Cu6Ga (space group R-3, No. 148) was studied in r2SCAN meta-GGA, where its unscreened plasma energy of free electrons equals 8.15 eV, its least unscreened plasma energy over polarisations equals 8.00 eV, its lowest plasmon equals 14.24 eV, its plasmonic quality −ε1/ε2 at 633 nm equals 2.2, its sunlight absorbed by an opaque piece equals 20 % and its daylight through a 10 nm film equals 43 %. Within r2SCAN meta-GGA, CaNiAsH2 (space group P6_3/mmc, No. 194) is found to have a unscreened plasma energy of free electrons of 4.77 eV, a least unscreened plasma energy over polarisations of 4.04 eV, a lowest plasmon of 1.71 eV, a width of clear window above plasmon of 0.00 eV, a sunlight absorbed by an opaque piece of 47 % and a daylight through a 10 nm film of 38 %. Within r²SCAN+rVV10, In3Te4 (space group P-43m, No. 215) is found to have a unscreened plasma energy of free electrons of 3.10 eV, a lowest plasmon of 0.97 eV, a width of clear window above plasmon of 0.00 eV, a sunlight absorbed by an opaque piece of 69 %, a daylight through a 10 nm film of 61 % and a mean interband ε2 from 800 to 2500 nm of 1.7. Within r2SCAN meta-GGA, Au7Sb (space group C2/m, No. 12) is found to have a unscreened plasma energy of free electrons of 6.01 eV, a least unscreened plasma energy over polarisations of 5.80 eV, a plasmonic quality −ε1/ε2 at 633 nm of 0.89, a sunlight absorbed by an opaque piece of 28 %, a daylight through a 10 nm film of 27 % and a width of hyperbolic range of 0.00 eV.